DFT results

r²SCAN+U run on Cu₂ZnTeO₆ in C2/c finished: EFG V_zz (Cu) = -12.2 ×10²¹ V/m², Cu quadrupolar asymmetry parameter η_Q = 0.51, magnitude of the Cu quadrupole coupling constant = 65.1 MHz, max. NQR freq. (Cu) = 33.9 MHz, EFG V_zz (Zn) = 7.41 ×10²¹ V/m², Zn quadrupolar asymmetry parameter η_Q = 0.01
r²SCAN+rVV10 run on intermetallic Sc₂TcAl in Fm3̄m finished: calculated density = 5.00 g/cm³, formation energy ΔE_cp relative to the most competing phases = 32 meV/atom, cohesive energy E_c = 5.09 eV/atom, DOS at E_F = 0.49 per eV per atom
r²SCAN run on Al_Ge at the GeO₂/Ge(111) heterointerface, 1.79×10¹⁴/cm² (remark: a nearly equal site gives another shift; an idealized interface; this method failed its lab check) finished: E(impurity at interface) − E(impurity in bulk Ge) = -3.04 eV
r²SCAN run on YTiSbO₆ in P312, evaluated at temperature T = 600 K finished: phonon frequency below which 50% of the heat is carried for a grain size of 100 nm = 87 cm-1, phonon frequency below which 90% of the heat is carried for a grain size of 100 nm = 236 cm-1
r²SCAN run on intermetallic Zr₃Ga₄ in Cmcm finished: average Bader volume of Zr = 16.4 Å^3, average Bader volume of Ga = 20.0 Å^3
r²SCAN run on intermetallic Ca₅PdAu₄ in P4/mmm finished: R(450 nm) = 48 %, R(550 nm) = 52 %, R(633 nm) = 62 %, R(650 nm) = 64 %
HSE06 run on potassium cerium bromide (K₃CeBr₆) in P2₁/c finished: calculated minimum direct band gap = 4.85 eV
GGA-PBEsol run on beta-ZrSi, Sn_Si defect, 1 in every 12 substituted finished: density of states within about 0.4 eV of the Fermi energy = 0.351 states/eV per atom